Computed values

Q: What does r2SCAN give for ZrAu2Zn6 in C2/m?
A: The hyperbolic window width is 0.00 eV and the mean imaginary dielectric constant ε₂ due to interband transitions at wavelengths of 800 to 2500 nm is 40.